DFT results

BaCa2La3Ge3Sn3 [C2] by GGA-PBEsol → mean density of states in a window of roughly ±0.4 eV centred on EF 0.663 states/eV per atom, mixing enthalpy with respect to Amm2 CaLaGeSn and Amm2 BaLaGeSn 11.94 meV atom⁻¹
Ca2Zn5In intermetallic [Cmcm] by r²SCAN → G-modulus 26.6 GPa, Young modulus 68.8 GPa, Poisson's ratio ν 0.29, mass density 5.28 g cm⁻³, hydrostatic bulk modulus 55.5 GPa, universal anisotropy index A^U 0.62
V2Ni9Pt intermetallic [P4/mmm] by r²SCAN → Fermi-level density of states 0.49 per eV per atom
lithium silver vanadium oxide LiAg2VO4 [Pc] by r²SCAN → mass density 5.31 g cm⁻³, signed distance to the hull of all other phases (positive above) 13 meV atom⁻¹, E_coh 4.60 eV per atom
magnesium beryllium telluride MgBeTe2 [P-4m2], electron transport by HSE06 + spin-orbit coupling → maximum power factor per unit relaxation time (PF/τ) at 300 K 11 ×10¹⁰ W/(m K² s), maximum power factor per unit relaxation time (PF/τ) at 600 K 33 ×10¹⁰ W/(m K² s), maximum power factor per unit relaxation time (PF/τ) at 900 K 72 ×10¹⁰ W/(m K² s)
MoSSe [R3m], disordered solid solution by r²SCAN+rVV10 → mean atomic volume 19 A^3/atom
Ti3Pd2Zn intermetallic [P4mm] by r²SCAN → imaginary part of the interband dielectric function at 0.5 eV 81, imaginary part of the interband dielectric function at 0.75 eV 54, imaginary part of the interband dielectric function at 1 eV 34, imaginary part of the interband dielectric function at 1.25 eV 27, imaginary part of the interband dielectric function at 1.5 eV 27, imaginary part of the interband dielectric function at 2 eV 25
Ti4CoAl3 intermetallic [Cm], -0.5% biaxial strain in the (001) plane by r²SCAN → mean density of states in a window of roughly ±0.2 eV centred on EF 0.886 states/eV per atom, E(ε) − E(0) 0.430 meV atom⁻¹, mean in-plane normal stress in the tension-positive convention -0.820 GPa